When tetragonal ScZn2Al2 in I4/mmm, tetragonal is calculated with r2SCAN meta-GGA, the states at the Fermi level per eV per atom of its element (Sc 3d) is 0.74, the states at the Fermi level per eV per atom of its element (Zn 3d) is 0.011 and the states at the Fermi level per eV per atom of its element (Al 3p) is 0.13. When monoclinic Pd2IrSe6 in C2/m, monoclinic is calculated with r2SCAN+rVV10, the states at the Fermi level per eV per atom of its element (Pd 4d) is 0.098, the states at the Fermi level per eV per atom of its element (Ir 5d) is 0.31 and the states at the Fermi level per eV per atom of its element (Se 4p) is 0.25. We ran r2SCAN meta-GGA on Ba2MgPt3Ga4 in P-4m2 and found that its states at the Fermi level per eV per atom of its element (Ba 5d) is 0.68, its states at the Fermi level per eV per atom of its element (Pt 5d) is 0.32, its states at the Fermi level per eV per atom of its element (Ga 4s) is 0.060 and its states at the Fermi level per eV per atom of its element (Ga 4p) is 0.77. When Ir2ZnIn4 in R-3m is calculated with r2SCAN meta-GGA, the states at the Fermi level per eV per atom of its element (Ir 5d) is 0.50, the states at the Fermi level per eV per atom of its element (Zn 3d) is 0.010, the states at the Fermi level per eV per atom of its element (In 5s) is 0.069 and the states at the Fermi level per eV per atom of its element (In 5p) is 0.37. When Ta2Ga2Al in C2/c is calculated with r2SCAN meta-GGA, the states at the Fermi level per eV per atom of its element (Ta 5d) is 0.77, the states at the Fermi level per eV per atom of its element (Ga 4s) is 0.015, the states at the Fermi level per eV per atom of its element (Ga 4p) is 0.11 and the states at the Fermi level per eV per atom of its element (Al 3p) is 0.14. We ran r2SCAN meta-GGA on tetragonal CrPt2Cu in P4/mmm, tetragonal and found that its states at the Fermi level per eV per atom of its element (Cr 3d) is 0.70, its states at the Fermi level per eV per atom of its element (Pt 5d) is 0.32 and its states at the Fermi level per eV per atom of its element (Cu 3d) is 0.12. When monoclinic Sc3In2Te6 in C2/m, monoclinic is calculated with r2SCAN+rVV10, the states at the Fermi level per eV per atom of its element (Sc 3d) is 0.27, the states at the Fermi level per eV per atom of its element (In 5s) is 0.50, the states at the Fermi level per eV per atom of its element (In 5p) is 0.019, the states at the Fermi level per eV per atom of its element (Te 5s) is 0.012 and the states at the Fermi level per eV per atom of its element (Te 5p) is 0.20. When monoclinic La6S5 in C2/m, monoclinic is calculated with r2SCAN+rVV10, the states at the Fermi level per eV per atom of its element (La 5d) is 0.78, the states at the Fermi level per eV per atom of its element (La 4f) is 0.15 and the states at the Fermi level per eV per atom of its element (S 3p) is 0.058. When monoclinic LaRhC2 in Cc, monoclinic is calculated with r2SCAN meta-GGA, the states at the Fermi level per eV per atom of its element (La 5d) is 0.079, the states at the Fermi level per eV per atom of its element (La 4f) is 0.016, the states at the Fermi level per eV per atom of its element (Rh 4d) is 0.098 and the states at the Fermi level per eV per atom of its element (C 2p) is 0.034. We ran r2SCAN meta-GGA on tetragonal La2Rh5Zn2Sn in P4/mbm, tetragonal and found that its states at the Fermi level per eV per atom of its element (La 5d) is 0.30, its states at the Fermi level per eV per atom of its element (La 4f) is 0.046, its states at the Fermi level per eV per atom of its element (Rh 4d) is 0.45, its states at the Fermi level per eV per atom of its element (Zn 3d) is 0.010, its states at the Fermi level per eV per atom of its element (Sn 5s) is 0.054 and its states at the Fermi level per eV per atom of its element (Sn 5p) is 0.43. When monoclinic Y3Au2Al4 in C2/m, monoclinic is calculated with r2SCAN meta-GGA, the states at the Fermi level per eV per atom of its element (Y 4d) is 0.67, the states at the Fermi level per eV per atom of its element (Au 5d) is 0.068 and the states at the Fermi level per eV per atom of its element (Al 3p) is 0.20. When tetragonal Mg3ZrPt4 in P4/mmm, tetragonal is calculated with r2SCAN meta-GGA, the states at the Fermi level per eV per atom of its element (Zr 4d) is 0.93 and the states at the Fermi level per eV per atom of its element (Pt 5d) is 0.19. We ran r2SCAN meta-GGA on Sc12Ni5Al in Immm and found that its states at the Fermi level per eV per atom of its element (Sc 3d) is 0.92, its states at the Fermi level per eV per atom of its element (Ni 3d) is 0.39 and its states at the Fermi level per eV per atom of its element (Al 3p) is 0.36. When LiMgPdSn-type MnFeNiGa is calculated with r2SCAN meta-GGA, the states at the Fermi level per eV per atom of its element (Mn 3d) is 0.35, the states at the Fermi level per eV per atom of its element (Fe 3d) is 0.73, the states at the Fermi level per eV per atom of its element (Ni 3d) is 0.33, the states at the Fermi level per eV per atom of its element (Ga 4s) is 0.026 and the states at the Fermi level per eV per atom of its element (Ga 4p) is 0.22. We ran r2SCAN+rVV10 on trigonal HfNb2Te4Se2 in P3m1, trigonal and found that its states at the Fermi level per eV per atom of its element (Hf 5d) is 0.56, its states at the Fermi level per eV per atom of its element (Nb 4d) is 0.44, its states at the Fermi level per eV per atom of its element (Te 5s) is 0.004, its states at the Fermi level per eV per atom of its element (Te 5p) is 0.077 and its states at the Fermi level per eV per atom of its element (Se 4p) is 0.069. We ran r2SCAN meta-GGA on orthorhombic Fe2Al in Cmcm, orthorhombic and found that its states at the Fermi level per eV per atom of its element (Fe 3d) is 0.48 and its states at the Fermi level per eV per atom of its element (Al 3p) is 0.22.